Simulation summary

Calculations on Cl1 S3 Tl1 (space group P-1) with r²SCAN+rVV10 yield a mean electron mass of 1.20 m_e.